Calculated properties

CdHgBe₄S₆ (cadmium mercury beryllium sulfide) (space group P3m1, #156) by PET-OMat-S (machine-learned potential) => cell volume V 216.2 Å³, number of atoms in the cell 12